{"formula": "Pd5ZnAl2", "sg": "Pbam", "xc": "r2SCAN", "intraband plasma frequency [eV]": 3.85, "rms band velocity at the Fermi level [×10⁵ m/s]": 6.22, "resistivity–mean free path product (ρλ) [×10⁻¹⁶ Ω m²]": 22.0, "smallest intraband plasma frequency [eV]": 3.46, "largest principal plasma frequency [eV]": 4.39, "product of resistivity and electron mean free path along the most favourable axis [×10⁻¹⁶ Ω m²]": 18.1}
{"formula": "Ni2RhPd", "sg": "Pmmm", "xc": "r2SCAN", "intraband plasma frequency [eV]": 6.33, "rms band velocity at the Fermi level [×10⁵ m/s]": 4.64, "resistivity–mean free path product (ρλ) [×10⁻¹⁶ Ω m²]": 6.73, "smallest intraband plasma frequency [eV]": 5.75, "largest principal plasma frequency [eV]": 6.87, "product of resistivity and electron mean free path along the most favourable axis [×10⁻¹⁶ Ω m²]": 5.26}